Calculated properties

Compound & Symmetry & Method & Remark & Result \\
\hline
FeCuRb2Cl6 & R-3m & r2SCAN+rVV10 & - & net magnetic moment 0.00 μB per formula unit \\
InPd2Tm & Fm-3m & PBE & 4f moments left out & magnetic moment 0.00 μB per formula unit \\
MnAs2 & Pnnm & PBEsol+SOC & other calculations of this phase find no net moment & total magnetic moment per formula unit 1.00 μB \\
Co8GeSi7 & Cm & LDA & - & magnetic moment 0.17 μB/formula unit \\
FeTh & Cmcm & r2SCAN & - & magnetic moment per formula unit 0.00 μB \\
SnTe & Pm-3m & r2SCAN+rVV10 & - & magnetic moment per formula unit 0.00 μB \\
CrRh6Pt & P4/mmm & PBEsol+SOC & - & net magnetic moment 0.62 μB per formula unit \\
Mn2La2Si2O & P4_2/nmc & r2SCAN & - & total spin moment 0.00 μB per formula unit \\
Ti5ScN4 & C2/m & r2SCAN & - & net moment 0.00 μB/formula unit \\
Bi4AsSe7 & P-3m1 & rev-vdW-DF2 & - & total magnetic moment 0.00 μB per formula unit \\
C8H5CuN7O2 & P-1 & r2SCAN+rVV10 & - & total magnetic moment per formula unit 1.00 μB \\
GaFeMnSe4 & I-4 & r2SCAN & - & total magnetic moment 0.00 μB per formula unit \\